Calculated properties

r2SCAN predicts that Sn4Cu3SrO12 (Im-3, cubic) has a cell volume (40 atoms) of 455.6 Å³. rSCAN gives ordered Ge0.7Si0.3 (R3m, rhombohedral) a cell volume (hexagonal axes) of 661.0 Å³, a number of atoms in the cell of 30 and a volume per atom of 22.03 Å³. r2SCAN gives Ni2CeB2 (I4/mmm, tetragonal) a cell volume of 126.2 Å³, a number of atoms in the cell of 10 and a volume per atom of 12.62 Å³. LDA predicts that TaSn2 (Fddd) has a cell volume of 1024 Å³ and a number of atoms in the cell of 48. SevenNet-l3i5 (machine-learned potential) predicts that CaSn2 (P21/m) has a cell volume of 171.1 Å³ and a number of atoms in the cell of 6. r2SCAN+rVV10 gives MoN2F4 (P-1) a cell volume (Z = 1) of 109.6 Å³ and a volume per atom of 15.66 Å³. r2SCAN gives InGa2AlO6 (P-1) a cell volume (20 atoms) of 221.0 Å³. PBE gives AlLuLa2O6 (P-6m2, hexagonal) a cell volume (10 atoms) of 151.4 Å³. r2SCAN+rVV10 predicts that Cd6Si2As5Cl5 (C2, monoclinic) has a cell volume of 899.3 Å³ and a number of formula units Z of 2. r2SCAN predicts that Pd4Au3Al (I4/mmm) has a cell volume (Z = 2) of 250.9 Å³. r2SCAN+rVV10 gives W2HgSmO8 (P-1, triclinic) a cell volume of 371.3 Å³, a number of atoms in the cell of 24 and a volume per atom of 15.47 Å³. PBEsol gives FeCoZn (P3m1) a cell volume of 67.86 Å³ and a number of atoms in the cell of 6. HSE06 predicts that SnPd2Mg (Fm-3m, cubic) has a cell volume of 267.4 Å³ and a number of formula units Z of 4. rev-vdW-DF2 predicts that Cu3Ba3Si2 (Cmcm, orthorhombic) has a cell volume (32 atoms) of 843.8 Å³. AM05 gives SnCu (Pm-3m, cubic) a cell volume (2 atoms) of 36.27 Å³. HSEsol gives Be2PtS3 (P42/mmc) a cell volume of 185.5 Å³ and a number of atoms in the cell of 12.